Calculated properties

Task: estimate the r²SCAN+rVV10 result for C12H14Fe2N4O4S2 (space group P-1).
Answer: energy above hull (E_hull) 306 meV/atom, E_coh 4.72 eV atom⁻¹ and crystal density 1.87 g/cm³

Task: estimate the r²SCAN+rVV10 result for K3Pb2PaS6 (space group C2/m).
Answer: energy above hull (E_hull) 0.0 meV/atom, E_coh 4.29 eV atom⁻¹, crystal density 4.81 g/cm³ and formation energy with SOC -1.391 eV atom⁻¹

Task: estimate the r²SCAN+rVV10 result for CdInAlCl6 (space group P312).
Answer: energy above hull (E_hull) 59 meV/atom, E_coh 3.22 eV atom⁻¹ and crystal density 3.13 g/cm³

Q: What does r2SCAN meta-GGA give for HoPaN2Se (space group I4mm) (remark: 4f levels left out)?
A: The energy above hull (E_hull) is 0.0 meV/atom and the crystal density is 9.18 g/cm³.

Q: What does r2SCAN meta-GGA give for CaAlF5 (space group Immm)?
A: The energy above hull (E_hull) is 16 meV/atom, the E_coh is 5.45 eV atom⁻¹ and the crystal density is 2.88 g/cm³.

Task: estimate the r2SCAN meta-GGA result for MgCuH3 (space group Ama2).
Answer: energy above hull (E_hull) 53 meV/atom, E_coh 2.63 eV atom⁻¹ and crystal density 3.15 g/cm³

Q: What does r²SCAN+rVV10 give for AcPdI (space group R-3m)?
A: The energy above hull (E_hull) is 22 meV/atom, the E_coh is 4.51 eV atom⁻¹, the crystal density is 7.29 g/cm³ and the formation energy with SOC is -1.253 eV atom⁻¹.

Task: estimate the r²SCAN+rVV10 result for Fr2LiCmI6 (space group Fm-3m).
Answer: energy above hull (E_hull) 0.0 meV/atom, crystal density 5.64 g/cm³, total magnetic moment 0.00 μB per formula unit and formation energy with SOC -1.598 eV atom⁻¹